First-principles data

Formula, Space group, Method, Result
tetragonal yttrium disilicide (001) on silver oxide (110), -, r2SCAN+rVV10, minimum distance across the interface d_min 1.65 angstrom; interface dipole Δ -0.0799 eV
Au6Ba2Ge, P-3m1, r²SCAN, real relative permittivity (n² − k²) at 633 nm -5.8; imaginary part of the dielectric constant at a wavelength of 633 nm 18
Zn5Ga4, I4/mmm, r²SCAN, interband imaginary permittivity ε″ at 0.5 eV 101; interband imaginary permittivity ε″ at 0.75 eV 71; interband imaginary permittivity ε″ at 1 eV 61; interband imaginary permittivity ε″ at 1.25 eV 53; interband imaginary permittivity ε″ at 1.5 eV 46; interband imaginary permittivity ε″ at 2 eV 25
Li2BaSb2, I4/mmm, r2SCAN+rVV10, Vzz(Li) -0.033 ×10²¹ V/m²; (Vxx − Vyy)/Vzz at the Li site 0.00; absolute value of eQV_zz/h at the lithium nucleus 0.032 MHz; position of the highest-frequency peak in the lithium NQR spectrum 0.016 MHz; Vzz(Ba) 4.41 ×10²¹ V/m²; (Vxx − Vyy)/Vzz at the Ba site 0.00